Simulation summary

tetragonal Pd2CuGa (I4/mmm, #139); r2SCAN; avg. Bader vol. (Pd): 16.0 Å³; avg. Bader vol. (Cu): 11.1 Å³; avg. Bader vol. (Ga): 11.7 Å³
triclinic C10H11N3O3 (P-1, #2); r2SCAN+rVV10; avg. Bader vol. (C): 9.1 Å³; avg. Bader vol. (H): 6.1 Å³; avg. Bader vol. (O): 16.2 Å³; avg. Bader vol. (N): 11.6 Å³
In6ReO12 (R-3); r2SCAN; avg. Bader vol. (In): 11.9 Å³; avg. Bader vol. (Re): 9.5 Å³; avg. Bader vol. (O): 12.8 Å³
orthorhombic Ti5Mo2Rh (Pbam, #55); r2SCAN; avg. Bader vol. (Ti): 11.2 Å³; avg. Bader vol. (Mo): 23.5 Å³; avg. Bader vol. (Rh): 23.8 Å³
tetragonal LaAl2Ge2 (I4/mmm, #139); r2SCAN; avg. Bader vol. (La): 23.6 Å³; avg. Bader vol. (Al): 9.5 Å³; avg. Bader vol. (Ge): 30.2 Å³
tetragonal Ta5W4Ir (P4/mmm, #123); r2SCAN; avg. Bader vol. (Ta): 14.3 Å³; avg. Bader vol. (W): 18.8 Å³; avg. Bader vol. (Ir): 20.4 Å³
monoclinic NiSn2F6 (C2/c, #15); r2SCAN+U; avg. Bader vol. (Ni): 9.0 Å³; avg. Bader vol. (Sn): 22.0 Å³; avg. Bader vol. (F): 14.9 Å³
cubic NaLi3Zn4F12 (Im-3, #204); r2SCAN; avg. Bader vol. (Na): 8.8 Å³; avg. Bader vol. (Li): 3.4 Å³; avg. Bader vol. (Zn): 8.3 Å³; avg. Bader vol. (F): 13.6 Å³
monoclinic Li2Ni(CO3)2 (P2_1/c, #14); r2SCAN+U; avg. Bader vol. (Li): 3.3 Å³; avg. Bader vol. (Ni): 9.6 Å³; avg. Bader vol. (C): 2.8 Å³; avg. Bader vol. (O): 14.7 Å³
orthorhombic Y6Pd5Pt (Cmmm, #65); r2SCAN; avg. Bader vol. (Y): 15.3 Å³; avg. Bader vol. (Pd): 26.9 Å³; avg. Bader vol. (Pt): 29.8 Å³
tetragonal Sc5PdAg4 (P4/mmm, #123); r2SCAN; avg. Bader vol. (Sc): 11.9 Å³; avg. Bader vol. (Pd): 26.4 Å³; avg. Bader vol. (Ag): 27.3 Å³
orthorhombic MgNbZnIn (Pmmm, #47); r2SCAN; avg. Bader vol. (Mg): 5.9 Å³; avg. Bader vol. (Nb): 21.2 Å³; avg. Bader vol. (Zn): 19.9 Å³; avg. Bader vol. (In): 24.8 Å³
tetragonal Ce2EuS2F4 (I4/mmm, #139); r2SCAN; avg. Bader vol. (Ce): 18.5 Å³; avg. Bader vol. (Eu): 16.8 Å³; avg. Bader vol. (S): 25.8 Å³; avg. Bader vol. (F): 13.4 Å³
tetragonal BiCu2AlSe4 (I-42m, #121); r2SCAN+rVV10; avg. Bader vol. (Bi): 28.7 Å³; avg. Bader vol. (Cu): 15.6 Å³; avg. Bader vol. (Al): 6.5 Å³; avg. Bader vol. (Se): 31.7 Å³
Y2NiRu (Fm-3m); r2SCAN; avg. Bader vol. (Y): 15.0 Å³; avg. Bader vol. (Ni): 20.7 Å³; avg. Bader vol. (Ru): 27.2 Å³
triclinic LiCrV(PO4)2(OH)2 (P1, #1); r2SCAN+U; avg. Bader vol. (Li): 3.1 Å³; avg. Bader vol. (Cr): 7.5 Å³; avg. Bader vol. (V): 6.9 Å³; avg. Bader vol. (H): 1.9 Å³; avg. Bader vol. (P): 2.7 Å³; avg. Bader vol. (O): 14.6 Å³